First-principles data

r2SCAN+U run on CsGdCoO3 (Cmcm) finished: unit cell volume (Z = 4) = 446.2 Å³
r2SCAN meta-GGA run on Mn3Bi (P63/mmc) finished: unit-cell volume = 147.6 Å³, number of atoms in the cell = 8
HSE06 hybrid DFT run on NbCoSi (R-3m) finished: conventional cell volume (hexagonal axes, 18 atoms) = 268.0 Å³
r2SCAN meta-GGA run on CaHf2Pt3 (P4/mmm) finished: unit cell volume (6 atoms) = 118.0 Å³
PET-MAD-S 1.6 (machine-learned potential) run on WAlO4 (I41/a) finished: unit cell volume (48 atoms) = 486.8 Å³
r2SCAN+rVV10 run on K3Er2BiTe6 (C2/m) finished: conventional cell volume = 840.2 Å³, number of formula units Z = 2
HSE06 hybrid DFT run on Ta3GeC (Cmcm) finished: volume of the unit cell = 289.3 Å³, number of atoms in the cell = 20
DFT-LDA run on TiTe2 (P63/mmc) finished: unit cell volume = 151.6 Å³, number of atoms in the cell = 6
SevenNet-0 (machine-learned potential) run on Zn5Se3Te2 (Imm2) finished: unit cell volume = 517.9 Å³, number of formula units Z = 2
PET-OMat-S (machine-learned potential) run on InAlSe2 (Pnma) finished: conventional cell volume (16 atoms) = 474.8 Å³
GGA-PBEsol run on alpha-cristobalite SiO2 finished: cell volume V (12 atoms) = 177.6 Å³
rMS-RPBEl run on VNbFe4 (F-43m) (remark: doubtful) finished: cell volume V = 302.7 Å³, number of formula units Z = 4